- calcium magnesium diphosphate (space group P$\bar{1}$): DFT-r2SCAN first moment of the normalized calcium partial phonon density of states 199 cm^-1, first moment of the normalized magnesium partial phonon density of states 292 cm^-1, first moment of the normalized phosphorus partial phonon density of states 651 cm^-1, first moment of the normalized oxygen partial phonon density of states 525 cm^-1
- C7H11N3O3 (space group P-1): DFT-HSE06 calculated smallest direct band-gap energy E$_{g}$,dir 2.79 eV, calculated E$_{g}$ (with SOC) 2.75 eV
- C17H16O2 (space group P21): r²SCAN+rVV10 ΔH$_{f}$ -0.1 eV/atom
- TiMn$_{2}$ (space group P6$_{3}$/mmc): DFT-r2SCAN maximum ρλ over the transport axes 42.3 ×10⁻¹⁶ Ω m²
- orthorhombic holmium orthoaluminate: PBEsol, with the gap widened to HSE06's (remark: 4f levels left out) high-frequency dielectric constant with the band gap corrected to the HSE06 value 3.7, static dielectric constant ε$_{0}$ with a scissor correction to the HSE06 gap 18.4
- zircon-type NbBO$_{4}$ (100)/cubic Ge (110): r²SCAN+rVV10 W$_{sep}$ 1.30 J/m^2, shortest distance across the interface 1.88 Å, dipole potential step across the interface 0.330 eV
- Fe$_{3}$Co (space group I4/mmm): DFT-r2SCAN electronic density of states at the Fermi level N(E$_{F}$) 0.35 per eV per atom
- PdAgZn$_{4}$ (space group Cmmm): DFT-r2SCAN V$_{zz}$(Pd) -1.41 ×10²¹ V/m², EFG asymmetry (Pd) 0.14, absolute value of eQV_zz/h at the palladium nucleus 22.5 MHz, highest-frequency Pd NQR line 6.71 MHz, V$_{zz}$(Ag) -0.69 ×10²¹ V/m², EFG asymmetry (Ag) 0.24
- tetragonal TaAs (101)/bcc Mo (110): r²SCAN+rVV10 W$_{sep}$ 4.42 J/m^2, shortest distance across the interface 2.50 Å, CPD 0.00 eV
- SrPd$_{5}$Pt$_{3}$TlSi$_{8}$ (space group Pm): DFT-r2SCAN volume per atom 18 A^3/atom
- La$_{2}$FeIr$_{4}$P$_{3}$ (space group P$\bar{4}$m2): r²SCAN with spin–orbit coupling m$_{orb}$(Fe) for M ∥ a 0.092 μB, orbital magnetic moment of iron with spins along the b axis 0.101 μB
- Y$_{5}$AsSe$_{5}$ (space group C2/m): r²SCAN+rVV10 optical reflectivity R at 450 nm 20 %, optical reflectivity R at 550 nm 15 %, optical reflectivity R at 633 nm 8 %, optical reflectivity R at 650 nm 7 %